Q: What does r2SCAN give for La2ZnIn [#123]?
A: The Bader volume averaged over La sites is 26.0 Å³, the Bader volume averaged over Zn sites is 27.4 Å³ and the Bader volume averaged over In sites is 35.4 Å³.

Q: What does r2SCAN+U give for CoFeCrO4 [P4122]?
A: The me* in the ab plane is 7.3 m₀ and the electron effective mass along [001] is 7.9 m₀.

Task: estimate the r2SCAN with spin–orbit coupling result for Hf2Co3Zn2 [#12].
Answer: magnetocrystalline anisotropy coefficient 0.96 MJ/m³, magnetic anisotropy ΔE 0.20 meV per magnetic atom, magnetic anisotropy field HK 6.7 T, dimensionless magnetic hardness (κ) 3.07, theoretical maximum energy product 26 kJ/m³ and spin magnetization 0.36 T

Q: What does r2SCAN with spin–orbit coupling give for electrons in the conduction band of BaGa2H2 [#164] (remark: The undoped crystal's own electrons and holes change the coefficient by 10 μV/K or more up to 10²⁰ per cm³ at 300 K, up to 10²⁰ at 600 K and up to 10²⁰ at 900 K, and the second set's often at heavier doping and lower temperature too. Those values hang on the overlap, and on giving electrons and holes the same relaxation time. r2SCAN can close a real gap. HSE06 gives these bands no gap)?
A: The Seebeck coefficient (1e+18 cm⁻³ doping, 600 K) is -25 uV/K, the Seebeck coefficient (1e+19 cm⁻³ doping, 600 K) is -26 uV/K, the Seebeck coefficient (1e+20 cm⁻³ doping, 600 K) is -37 uV/K and the Seebeck coefficient (1e+21 cm⁻³ doping, 600 K) is -47 uV/K.

Q: What does r2SCAN give for V5Cr [Cmmm]?
A: The mean atomic volume is 13.0 Å³ per atom.

Q: What does r2SCAN give for SmPd2Ga2 [I4/mmm]?
A: The critical temperature Tc (Coulomb pseudopotential μ* = 0.10, 4f moments excluded) is 2.0 K and the critical temperature Tc (Coulomb pseudopotential μ* = 0.16, 4f moments excluded) is 0.82 K.

Q: What does r2SCAN with HSE06 band edges give for Cr replacing Cu (CrCu) in stannite Cu2HgGeS4 (in the growth that favours it most)?
A: The charge-state +1 formation energy (EF at the VB maximum) is 0.95 eV and the charge-state 0 formation energy (EF at the VB maximum) is 1.87 eV.

Task: estimate the r2SCAN result for RbOsO4F [#12].
Answer: 2p orbital population per F atom (occupied states) 5.7 and band center ε_2p − E_VBM of occupied F states -0.80 eV

Task: estimate the revTPSS result for a neutral vacant P site (VP) in Pa3P4 [#220] (28-atom cell, Pa-rich) (remark: doubtful: it includes the strain energy of another functional's geometry).
Answer: energy of formation 1.06 eV

Q: What does PBEsol0 give for Li2AgAuP4 [#1]?
A: The mean atomic volume is 17.2 Å³ per atom.

Task: estimate the HSE06 result for migration of the Pt interstitial in ZnSe [#216] (zinc-blende, net charge 0).
Answer: three-dimensional migration energy 0.63 eV

Task: estimate the r2SCAN result for KPd2O3 [#166] (at 300 K).
Answer: phonon frequency below which 50% of the heat is carried for a grain size of 100 nm 98 cm^-1 and phonon frequency below which 90% of the heat is carried for a grain size of 100 nm 279 cm^-1

Task: estimate the PET-OMat-S (machine-learned potential) result for Mg2ZnS2Te [Cmc21].
Answer: mean atomic volume 25.2 Å³ per atom

Task: estimate the HSE06 with spin–orbit coupling result for hole carriers in SbAsSe3 [#11].
Answer: Seebeck coefficient (1e+18 cm⁻³ doping, 300 K) 587 uV/K, Seebeck coefficient (1e+19 cm⁻³ doping, 300 K) 389 uV/K, Seebeck coefficient (1e+20 cm⁻³ doping, 300 K) 199 uV/K and Seebeck coefficient (1e+21 cm⁻³ doping, 300 K) 51 uV/K

Q: What does r2SCAN+rVV10 give for K4Np3VS8 [#166]?
A: The saturation magnetisation μ_0M_s is 0.40 T and the electron spin polarisation at εF is 100 %.

Q: What does r2SCAN+rVV10 give for Fr5InCl6 [#12]?
A: The 5s orbital population per In atom (occupied states) is 1.9, the band center ε_5s − E_VBM of occupied In states is -1.87 eV, the 5p orbital population per In atom (occupied states) is 0.7, the 3p orbital population per Cl atom (occupied states) is 5.7 and the band center ε_3p − E_VBM of occupied Cl states is -1.67 eV.

Q: What does r2SCAN give for PbB2O3F2 [#157]?
A: The compression modulus is 74 GPa.

Q: What does HISS give for Ru2FeAl [#225] (+1.6% biaxial strain in the (110) plane) (remark: not the ground state)?
A: The DOS within ~0.2 eV of EF is 0.506 states/eV per atom, the spin polarisation in the vicinity of the Fermi level is -4.89 % and the largest atomic spin magnetic moment is 3.503 μB.

Task: estimate the HSE06 result for Rb2U3IrO12 [#166].
Answer: computed bandgap 1.37 eV

Task: estimate the r2SCAN result for Mg2Ir [#139].
Answer: N(EF) 0.29 per eV per atom

Task: estimate the r2SCAN+U result for Li3FeIrO5 [#2].
Answer: maximum sphere-projected spin moment 3.90 μB

Task: estimate the PBEsol result for FeCo2PdN [P4/mmm] (+3.38% shear strain between [110] and [001]).
Answer: softest optical mode frequency at q = 0 (negative if unstable) 112.0 cm^-1

Q: What does r2SCAN give for Sc3Mg2Pd3 [#193]?
A: The scandium electric field gradient (Vzz) is 1.29 ×10²¹ V/m², the Sc-site field-gradient asymmetry parameter is 0.79, the unsigned quadrupole coupling constant (QCC) of Sc is 6.87 MHz, the position of the highest-frequency peak in the scandium NQR spectrum is 1.37 MHz, the magnesium electric field gradient (Vzz) is 0.20 ×10²¹ V/m² and the Mg-site field-gradient asymmetry parameter is 0.00.

Task: estimate the r2SCAN result for Li2PtSi3 [P63/mmc].
Answer: lightness (L*) 79, CIELAB a* 1, CIELAB b* 0.00 and chroma C* 1

Q: What does r2SCAN give for Li2PdH4 [#139]?
A: The mean atomic volume is 9.3 Å³ per atom.

Task: estimate the r2SCAN result for Fe2RhSi [#99].
Answer: σ_abs/V for a small spherical nanoparticle in water at λ = 400–700 nm 14 μm²/μm³ and σ_abs/V for a small spherical nanoparticle in water at λ = 700–1350 nm 3.9 μm²/μm³

Task: estimate the DD-RSH-CAM with spin-orbit coupling result for zircon-type HfSiO4.
Answer: offset of the lowest direct gap above the band gap calculated with DD-RSH-CAM 0.42 eV

Q: What does r2SCAN give for Ba3Lu2O5Te [#123]?
A: The formation energy per atom is -3.19 eV per atom.

Task: estimate the r2SCAN result for La substituting for Ca in CaNbPd6 [P4/mmm] (1 in 4).
Answer: length of lattice vector a 4.018 Å, length of lattice vector c 8.073 Å, average of the 12 shortest interatomic distances from the doping site 2.935 Å and change in cell volume per atom 1.063 %

Q: What does r2SCAN give for IrSnTe4 [#12]?
A: The softest optical mode frequency at q = 0 (negative if unstable) is 59.74 cm^-1.

Q: What does r2SCAN with HSE06 band edges give for an O self-interstitial (O(i)) in Hg2(AsO4)F [#15]?
A: The (−/2−) charge transition level above the VBM is 1.74 eV and the (−/2−) charge transition level below the CBM is 0.47 eV.

Task: estimate the r2SCAN result for SrTiPd6 [#123].
Answer: formation energy per atom -0.52 eV per atom